{"formula": "WVO4", "sg": "Pbcn", "case": "(010) surface, 5.5 Å film", "xc": "hybrid DFT (HSE06)", "remark": "not the ground state", "surface electron affinity [eV]": 4.23}
{"formula": "C₁₀H₁₅ClN₄O₂S", "sg": "P-1", "xc": "r²SCAN+rVV10", "hole mass (at 10° from [1−10]) [m_e]": 17}
{"formula": "LaScGa", "sg": "P4/nmm", "xc": "DFT (r2SCAN)", "site moments (La) [μB]": 0.22, "site moments (Sc) [μB]": 0.30, "site moments (Ga) [μB]": -0.09}
{"formula": "Np2O4F", "sg": "R-3m", "xc": "DFT (r2SCAN)", "volume [Å³ per atom]": 13.5}
{"formula": "Ca2Ni4ZnSn3", "sg": "P-4m2", "xc": "DFT (r2SCAN)", "mean Bader charge (Ca) [e]": 1.42, "mean Bader charge (Ni) [e]": -0.58, "mean Bader charge (Zn) [e]": 0.01, "mean Bader charge (Sn) [e]": -0.18}
{"formula": "Ca₂BiVO₆", "sg": "Cmc2₁", "case": "missing Bi atom", "xc": "hybrid DFT (HSE06)", "transition level above valence band (+2/+1) [eV]": 0.44, "transition level below conduction band (+2/+1) [eV]": 3.76, "transition level above valence band (+1/0) [eV]": 1.19, "transition level below conduction band (+1/0) [eV]": 3.01, "transition level above valence band (-2/-3) [eV]": 1.85, "transition level below conduction band (-2/-3) [eV]": 2.35}
{"formula": "Pb₃Te₂I₂", "sg": "C2/m", "xc": "r²SCAN+rVV10", "distance to the next valence band [eV]": 0.50}
{"formula": "MgGeAs2", "sg": "I-42d", "case": "Ge on As's site", "xc": "r²SCAN with HSE06 band edges", "emission width at 300 K (electron capture at charge 0) [eV]": 0.27}
{"formula": "Y₄Ga₁₂Sn", "sg": "Im-3m", "xc": "DFT (r2SCAN)", "permittivity at 633 nm (ε1)": -17, "permittivity at 633 nm (ε2)": 32}
{"formula": "Lu₆P₃TeSe₂", "sg": "C2/m", "xc": "DFT (r2SCAN)", "remark": "without LO-TO splitting", "top optical phonon [cm⁻¹]": 344}
{"formula": "NbNi₂Al₅", "sg": "I4/mmm", "case": "(100) surface, film thickness 7.9 Å", "xc": "r²SCAN+rVV10", "remark": "doubtful: it includes the strain energy of another functional's geometry", "surface energy [J/m²]": 2.06}
{"formula": "Ca₂Ir₂Si", "sg": "C2/c", "xc": "r²SCAN + spin-orbit coupling", "remark": "The undoped crystal's own electrons and holes change the coefficient by 10 μV/K or more up to 10²¹ per cm³ at 300 K, up to 10²¹ at 600 K and up to 10²¹ at 900 K, and the second set's often at heavier doping and lower temperature too. Those values, of which some even have their sign reversed, hang on the overlap, and on giving electrons and holes the same relaxation time. HSE06 gives these bands no gap", "undoped carriers of each sign (300 K) [per cm³]": 8.1e+20, "undoped carriers of each sign (600 K) [per cm³]": 8.8e+20, "undoped carriers of each sign (900 K) [per cm³]": 1e+21}
{"formula": "Ag₂CuAl", "sg": "P4mm", "xc": "DFT (r2SCAN)", "electrons per atom (filled shells, Ag 4d)": 9.8, "band centre from the Fermi level (filled shells, Ag 4d) [eV]": -5.21, "electrons per atom (filled shells, Cu 3d)": 9.8, "band centre from the Fermi level (filled shells, Cu 3d) [eV]": -3.55, "electrons per atom (filled shells, Al 3p)": 2.7, "band centre from the Fermi level (filled shells, Al 3p) [eV]": -4.18}
{"formula": "Pt₂PdAl", "sg": "Fmmm", "case": "(001) surface, top layer a half layer of PtPd, then PtAl", "xc": "DFT (r2SCAN)", "work function [eV]": 4.66}
{"formula": "Cd3Mg2Te5", "sg": "I-4m2", "xc": "DFT-PBEsol", "volume [Å³ per atom]": 33.9}
{"formula": "LaSmSiO₅", "sg": "P2₁/c", "xc": "r²SCAN+rVV10", "density [g/cm³]": 5.99, "energy above competing phases [meV/atom]": -3, "observed": "density 6.1 g/cm³ (solid solution)"}